VAl intermetallic [P4/mmm] by r2SCAN -> volume of the unit cell (Z = 1) 29.52 Å³
Th3OsC3 [P4/mmm] by r2SCAN -> volume of the unit cell 131.5 Å³, number of formula units Z 1